{"compound": "Ca2GaGeP", "space_group": "P21/m", "method": "r2SCAN+SOC", "remark": "The undoped crystal's own electrons and holes change the coefficient by 10 μV/K or more up to 10¹⁹ per cm³ at 300 K, up to 10¹⁹ at 600 K and up to 10²⁰ at 900 K, and the second set's often at heavier doping and lower temperature too. Those values hang on the gap, and on giving electrons and holes the same relaxation time. r2SCAN usually makes a gap too narrow. HSE06 gives these bands a gap of 0.34 eV", "intrinsic S at 300 K [μV K⁻¹]": 46, "intrinsic S at 600 K [μV K⁻¹]": 37, "intrinsic S at 900 K [μV K⁻¹]": 36}
{"compound": "CdZnSb₃As", "space_group": "P4₁, #76", "system": "(110) facet", "method": "r2SCAN meta-GGA", "surface energy γ [J/m^2]": 0.47}
{"compound": "MnNi₂Al₅", "space_group": "I4/mmm, #139", "method": "r2SCAN meta-GGA", "400–700 nm absorption cross section per volume of a sphere in water in the small-particle limit [μm²/μm³]": 13, "700–1350 nm absorption cross section per volume of a sphere in water in the small-particle limit [μm²/μm³]": 4.5}
{"compound": "Ni₈AgAu", "space_group": "P2/m, #10", "method": "r2SCAN meta-GGA", "lattice constant a [Å]": 4.508, "unit-cell edge length b [Å]": 2.597, "lattice parameter c [Å]": 10.46, "mass density [g/cc]": 10.61, "average nearest-neighbor distance [Å]": 2.461, "β (conventional cell) [°]": 98.30}
{"compound": "BiAlO₃", "space_group": "Pnma, #62", "method": "r2SCAN meta-GGA", "m*_h,b [mₑ]": 1.2, "m_h* along a [mₑ]": 1.4, "m*_h,∥c [mₑ]": 4.6}
{"compound": "Ba₂IrPdAl₄", "space_group": "Amm2, #38", "method": "r2SCAN meta-GGA", "per-atom electron population of the occupied Al(3p) states": 2.4, "aluminum 3p band centre (filled states only, Fermi level at zero) [eV]": -2.78}
{"compound": "Pu2Al3Ge", "space_group": "R-3m", "method": "r2SCAN meta-GGA", "avg. Bader charge (Pu) [e]": 0.85, "avg. Bader charge (Al) [e]": 0.00, "avg. Bader charge (Ge) [e]": -1.70}
{"compound": "aluminium oxide", "space_group": "Amm2, #38", "observed": "Al2O3 (phase not stated): bulk modulus 252.1 GPa (adiabatic, ultrasonic)", "method": "r2SCAN meta-GGA", "B_0 [GPa]": 159}
{"compound": "Y4SnC2Bi", "space_group": "P-6m2", "method": "r2SCAN meta-GGA", "magnitude of e²qQ/h at the Bi site [MHz]": 845, "highest-frequency Bi NQR line [MHz]": 141}
{"compound": "HfCr₂Al₅", "space_group": "I4/mmm, #139", "method": "r2SCAN meta-GGA", "V/N [Å^3/atom]": 15.7}
{"compound": "Cr6GaAs", "space_group": "R-3", "method": "r2SCAN meta-GGA", "remark": "The state that began with all its spins parallel has lost its moments, and lies 110 meV per spin above this order in r2SCAN, which is far less than parallel spins do in the model. So its spins don't follow the model, and none of these values can be relied on", "mean-field transition temperature T_MF [K]": 2610, "paramagnetic Curie temperature θ_p [K]": -3560, "total magnon bandwidth W_mag [meV]": 448, "maximum magnon velocity [km s⁻¹]": 89}
{"compound": "Pd₄P", "space_group": "Pm, #6", "method": "r2SCAN meta-GGA", "orbital-resolved DOS at E_F for Pd 4d (eV⁻¹ per Pd atom)": 0.26, "orbital-resolved DOS at E_F for P 3p (eV⁻¹ per P atom)": 0.32}
{"compound": "C₁₂H₁₈Mn₃N₄O₁₈", "space_group": "P-1, #2", "method": "r2SCAN+SOC", "MAE per unit volume [MJ/m³]": 0.0057, "magnetic anisotropy ΔE [meV per magnetic atom]": 0.0060, "magnetic polarization J (spin only) [T]": 0.12}
{"compound": "Si₃Bi₄", "space_group": "P-43m, #215", "system": "under 2 GPa pressure", "method": "r2SCAN meta-GGA", "calculated band gap E_g [eV]": 0.17}
{"compound": "ordered CdTe₀.₂Se₀.₈", "space_group": "P3m1, #156", "system": "p-type transport", "method": "HSE06+SOC", "Seebeck coefficient S at T = 900 K and doping concentration 1e+18 cm⁻³ [μV K⁻¹]": 243, "Seebeck coefficient S at T = 900 K and doping concentration 1e+19 cm⁻³ [μV K⁻¹]": 279, "Seebeck coefficient S at T = 900 K and doping concentration 1e+20 cm⁻³ [μV K⁻¹]": 118}
{"compound": "LaMn₂C₂", "space_group": "Fddd, #70", "method": "r2SCAN meta-GGA", "400–700 nm absorption cross section per volume of a sphere in water in the small-particle limit [μm²/μm³]": 15, "700–1350 nm absorption cross section per volume of a sphere in water in the small-particle limit [μm²/μm³]": 5.9}
{"compound": "CuScCl4", "space_group": "C2/c", "method": "r2SCAN+rVV10", "exfoliation energy E_exf with the layer frozen at its bulk geometry [meV/Å^2]": 17.0, "stacking period per layer in the parent crystal [Å]": 7.47, "minimum interatomic separation between neighbouring layers [Å]": 3.38}
{"compound": "NbTe₃", "space_group": "Cmcm, #63", "method": "HSE06 hybrid DFT", "bandgap calculated with spin–orbit coupling (SOC) [eV]": 0.00}
{"compound": "Hf₂Ti₃Ge₄", "space_group": "Pnma, #62", "system": "(111) facet", "method": "r2SCAN meta-GGA", "vacuum work function [eV]": 4.24}
{"compound": "RbBiNiBr₆", "space_group": "P312, #149", "method": "r2SCAN+U+rVV10", "spontaneous magnetization [T]": 0.074}
{"compound": "Pb₄HgSe₂Te₃", "space_group": "R3m, #160", "method": "HSE06 hybrid DFT", "V/N [Å^3/atom]": 31.7}
{"compound": "AgHg₂AlTe₄", "space_group": "I-42m, #121", "system": "La at the Hg position (La_{Hg})", "method": "HSE06 hybrid DFT", "E(+/0) - E_VBM [eV]": 0.97, "donor ionization energy (+/0) [eV]": 0.00}
{"compound": "Y₅ScAs₆", "space_group": "C2/m, #12", "method": "r2SCAN meta-GGA", "reflectivity (450 nm) [%]": 37, "reflectivity (550 nm) [%]": 37, "reflectivity (633 nm) [%]": 38, "reflectivity (650 nm) [%]": 38}
{"compound": "Sc4BCl6", "space_group": "Pbam", "system": "at 600 K", "method": "r2SCAN meta-GGA", "3rd-order/2nd-order force ratio in percent for thermal displacements with classical statistics": 26, "% of heat-carrying phonon scattering from 4ph processes": 11, "tunnelling contribution as a percentage of thermal conductivity": 8}
{"compound": "MgTiZn", "space_group": "P4/nmm, #129", "system": "fixed MgHfZn cell", "method": "MACE-MPA-0 (machine-learned potential)", "remark": "doubtful: it relaxed to a cell whose proportions differ from the given one's by over 8%", "lowest q = 0 optical phonon frequency ν_opt (minus sign if imaginary) [cm^-1]": 79.27}
{"compound": "thortveitite-type Ca2As2O7", "space_group": "C2/m", "method": "r2SCAN meta-GGA", "E_f [eV/atom]": -2.27}
{"compound": "RbTlPu₂Cl₈", "space_group": "P2/m, #10", "method": "r2SCAN+rVV10", "E_f [eV/atom]": -2.19}
{"compound": "Zr2Pd4Au3", "space_group": "C2/m", "method": "r2SCAN meta-GGA", "orbital-resolved DOS at E_F for Zr 4d (eV⁻¹ per Zr atom)": 0.78, "orbital-resolved DOS at E_F for Pd 4d (eV⁻¹ per Pd atom)": 0.17, "orbital-resolved DOS at E_F for Au 5d (eV⁻¹ per Au atom)": 0.074}
{"compound": "LaAt3", "space_group": "Cmcm", "method": "rVV10", "calculated smallest direct gap [eV]": 1.577}
{"compound": "La₂Zn₃Al", "space_group": "Fmmm, #69", "method": "r2SCAN meta-GGA", "avg. Bader charge (La) [e]": 1.37, "avg. Bader charge (Zn) [e]": -0.84, "avg. Bader charge (Al) [e]": -0.23}
{"compound": "Sc₂CuAl₃", "space_group": "R-3m, #166", "method": "r2SCAN meta-GGA", "lightness in the CIE L*a*b* color space": 77, "a* coordinate in CIELAB color space": 1, "b*": 5, "colour coordinate C* (CIELAB)": 5}
{"compound": "LaTa₂O₅N", "space_group": "P2₁, #4", "method": "r2SCAN meta-GGA", "elastic stiffness constant C11 [GPa]": 286, "elastic stiffness constant C12 [GPa]": 139, "elastic stiffness constant C13 [GPa]": 119, "elastic stiffness constant C22 [GPa]": 259, "elastic stiffness constant C23 [GPa]": 82.3, "elastic stiffness constant C33 [GPa]": 390}